First-principles data

r2SCAN with HSE06 band edges gives N on O's site in Li2TaNbO6 [R3] (site 9b at 0.05 0.7 0.28, in the growth that favours it most) a defect formation energy at the valence band maximum (q = +3) of -3.47 eV, a defect formation energy at the valence band maximum (q = +2) of -1.58 eV, a defect formation energy at the valence band maximum (q = 0) of 2.80 eV and a defect formation energy at the valence band maximum (q = -1) of 4.80 eV.
r2SCAN with HSE06 band edges gives Li on Zn's site in Dy2ZnS4 [Pnma] (in the growth that favours it most) (remark: further charges may be stable) a defect formation energy at the valence band maximum (q = +1) of 1.40 eV, a defect formation energy at the valence band maximum (q = 0) of 1.23 eV and a defect formation energy at the valence band maximum (q = -1) of 1.63 eV.
r2SCAN with HSE06 band edges predicts that a native Mg interstitial (Mg_i) in orthorhombic MgTa2O6 (magnesium tantalate) [Pbcn] (growth conditions giving the lowest defect formation energy) (remark: further charges may be stable) has a defect formation energy at the valence band maximum (q = +2) of -6.60 eV, a defect formation energy at the valence band maximum (q = +1) of -1.69 eV and a defect formation energy at the valence band maximum (q = 0) of 3.29 eV.
r2SCAN+rVV10 with HSE06 band edges predicts that Li on Zn's site in ZnAl2Te4 [I-4] (in the growth that favours it most) has a defect formation energy at the valence band maximum (q = 0) of 1.03 eV and a defect formation energy at the valence band maximum (q = -1) of 1.12 eV.
r2SCAN with HSE06 band edges predicts that Cl on O's site in AgPO3 [P21/c] (site 4e at 0.12 0.49 0.67, in the growth that favours it most) has a defect formation energy at the valence band maximum (q = +1) of -0.30 eV, a defect formation energy at the valence band maximum (q = 0) of 2.68 eV and a defect formation energy at the valence band maximum (q = -1) of 4.18 eV.
r2SCAN with HSE06 band edges gives O on Se's site in PdSe [P42/mbc] (site 8g at 0.4 0.9 0.25, in the growth that favours it most) a defect formation energy at the valence band maximum (q = 0) of 0.85 eV.
r2SCAN with HSE06 band edges predicts that F incorporated on the S sublattice (FS) in tetragonal P2S8Zn3 [P-4n2] (8i site at (0.03, 0.24, 0.37), under the growth conditions most favorable for the defect) has a defect formation energy at the valence band maximum (q = +1) of -0.26 eV, a defect formation energy at the valence band maximum (q = 0) of 2.02 eV and a defect formation energy at the valence band maximum (q = -1) of 3.52 eV.
r2SCAN+rVV10 with HSE06 band edges gives a vacancy on the Se sublattice (VSe) in monoclinic ordered AgGaTe1.5Se0.5 [C2] (growth conditions giving the lowest defect formation energy) a defect formation energy at the valence band maximum (q = +2) of 1.73 eV, a defect formation energy at the valence band maximum (q = +1) of 2.55 eV, a defect formation energy at the valence band maximum (q = 0) of 1.94 eV, a defect formation energy at the valence band maximum (q = -1) of 2.41 eV and a defect formation energy at the valence band maximum (q = -2) of 3.50 eV.
r2SCAN with HSE06 band edges gives Mg incorporated on the Sc sublattice (MgSc) in rhombohedral GaO6Sc3 [R-3] (growth conditions giving the lowest defect formation energy) (remark: further charges may be stable) a defect formation energy at the valence band maximum (q = +1) of 1.47 eV, a defect formation energy at the valence band maximum (q = 0) of 2.16 eV and a defect formation energy at the valence band maximum (q = -1) of 3.23 eV.
r2SCAN with HSE06 band edges gives Al incorporated on the Mg sublattice (AlMg) in monoclinic ordered MgSiAs1.5P0.5 [C2] (growth conditions giving the lowest defect formation energy) a defect formation energy at the valence band maximum (q = +1) of -0.50 eV, a defect formation energy at the valence band maximum (q = 0) of 1.30 eV and a defect formation energy at the valence band maximum (q = -1) of 3.71 eV.
r2SCAN with HSE06 band edges gives interstitial Ta in BiTa7O19 [P-6c2] (in the growth that favours it most) (remark: further charges may be stable) a defect formation energy at the valence band maximum (q = +5) of -11.05 eV, a defect formation energy at the valence band maximum (q = +4) of -7.55 eV, a defect formation energy at the valence band maximum (q = +3) of -3.90 eV and a defect formation energy at the valence band maximum (q = +2) of -0.06 eV.
r2SCAN+rVV10 with HSE06 band edges predicts that a native S interstitial (S_i) in orthorhombic CsHgLiS2 [Cmme] (growth conditions giving the lowest defect formation energy) has a defect formation energy at the valence band maximum (q = +2) of 0.04 eV, a defect formation energy at the valence band maximum (q = +1) of 0.38 eV, a defect formation energy at the valence band maximum (q = 0) of 0.97 eV, a defect formation energy at the valence band maximum (q = -1) of 3.93 eV and a defect formation energy at the valence band maximum (q = -2) of 6.51 eV.